BaPbV<sub>2</sub>O<sub>7</sub> (P2<sub>1</sub>/c)
functional: r2SCAN+rVV10
shear modulus G: 26 GPa
tensile modulus: 66 GPa

AuGeTe (Pmn2<sub>1</sub>)
functional: r2SCAN+D4
shear modulus G: 14 GPa
tensile modulus: 38 GPa

KTbCr<sub>2</sub>O<sub>8</sub> (P2<sub>1</sub>2<sub>1</sub>2<sub>1</sub>)
functional: DFT-r2SCAN
shear modulus G: 21.3 GPa
tensile modulus: 53.4 GPa
Poisson ratio: 0.25
ρ: 4.04 g/cm³
bulk modulus B: 35.5 GPa
Ranganathan–Ostoja-Starzewski anisotropy index: 0.20

Y<sub>7</sub>ScO<sub>12</sub> (C2/c)
functional: DFT-r2SCAN
shear modulus G: 67 GPa
tensile modulus: 176 GPa

MnFe3Pd12 (P4/mmm)
functional: DFT-r2SCAN
shear modulus G: 69.1 GPa
tensile modulus: 184 GPa
Poisson ratio: 0.33
ρ: 10.7 g/cm³
bulk modulus B: 181 GPa
Ranganathan–Ostoja-Starzewski anisotropy index: 0.78

MgTi<sub>2</sub>NiIr<sub>2</sub>Al<sub>2</sub> (P-4m2)
functional: DFT-r2SCAN
shear modulus G: 86.6 GPa
tensile modulus: 224 GPa
Poisson ratio: 0.29
ρ: 8.96 g/cm³
bulk modulus B: 181 GPa
Ranganathan–Ostoja-Starzewski anisotropy index: 1.6

NiGa<sub>2</sub> (I4/mmm)
functional: DFT-r2SCAN
shear modulus G: 63.3 GPa
tensile modulus: 162 GPa
Poisson ratio: 0.28
ρ: 7.40 g/cm³
bulk modulus B: 123 GPa
Ranganathan–Ostoja-Starzewski anisotropy index: 0.24

Ni<sub>8</sub>Si (I4/mmm)
functional: DFT-r2SCAN
shear modulus G: 98.8 GPa
tensile modulus: 258 GPa
Poisson ratio: 0.31
ρ: 8.77 g/cm³
bulk modulus B: 224 GPa
Ranganathan–Ostoja-Starzewski anisotropy index: 1.0

ZnAu2GeS4 (I-4)
functional: DFT-r2SCAN
shear modulus G: 16 GPa
tensile modulus: 43 GPa

Ba<sub>5</sub>Zn<sub>2</sub>(BO<sub>3</sub>)<sub>4</sub>F<sub>2</sub> (C2/c)
functional: DFT-r2SCAN
shear modulus G: 26.8 GPa
tensile modulus: 71.2 GPa
Poisson ratio: 0.33
ρ: 5.00 g/cm³
bulk modulus B: 67.6 GPa
Ranganathan–Ostoja-Starzewski anisotropy index: 0.54

Ta2WFe (Fm-3m)
functional: DFT-r2SCAN
shear modulus G: 94 GPa
tensile modulus: 246 GPa

Cu2Sb-type MnAlGe
functional: DFT-r2SCAN
shear modulus G: 72 GPa
tensile modulus: 177 GPa

C<sub>12</sub>H<sub>13</sub>BrO<sub>3</sub> (P2<sub>1</sub>)
functional: r2SCAN+rVV10
shear modulus G: 7.0 GPa
tensile modulus: 18.0 GPa
Poisson ratio: 0.28
ρ: 1.79 g/cm³
bulk modulus B: 13.5 GPa
Ranganathan–Ostoja-Starzewski anisotropy index: 1.8

NiCuBe<sub>6</sub> (Fm-3m)
functional: DFT-r2SCAN
shear modulus G: 71 GPa
tensile modulus: 184 GPa

Co2HfSi (Cmcm)
functional: DFT-r2SCAN
shear modulus G: 115 GPa
tensile modulus: 283 GPa
Poisson ratio: 0.23
ρ: 10 g/cm³
bulk modulus B: 175 GPa
Ranganathan–Ostoja-Starzewski anisotropy index: 0.66

MgRh<sub>4</sub>Si<sub>6</sub> (I-42m)
functional: DFT-r2SCAN
shear modulus G: 79.4 GPa
tensile modulus: 206 GPa
Poisson ratio: 0.29
ρ: 5.83 g/cm³
bulk modulus B: 167 GPa
Ranganathan–Ostoja-Starzewski anisotropy index: 0.44